{"compound": "TaPd12In3", "space_group": "P4/mmm, #123", "method": "r2SCAN", "unscreened Drude plasma energy [eV]": 3.45, "smallest principal Drude plasma energy ħω_p [eV]": 2.24, "quasi-static Q_LSPR (−ε1/ε2) at 633 nm": 0.32, "solar absorptance of an opaque sample [%]": 38, "daylight transmission at 10 nm thickness [%]": 17, "width of the photon-energy range with hyperbolic dispersion [eV]": 0.00}
{"compound": "ErOCl", "space_group": "R-3m, #166", "method": "HSE06", "remark": "4f levels left out", "theoretical bandgap energy [eV]": 5.93}